Simulation summary

| Compound | Space group | Theory | Computed band-gap energy [eV] |
|---|---|---|---|
| FrYSe2 | R-3m | HISS | 3.02 |